MS0 run on tetragonal intermetallic Ca3Mg4La [P4/mmm, #123] finished: near-Fermi-level density of states (DOS, window half-width ≈ 0.2 eV) = 0.962 states/eV per atom
rSCAN run on Pt7Cu [Fm-3m] finished: near-Fermi-level density of states (DOS, window half-width ≈ 0.2 eV) = 1.194 states/eV per atom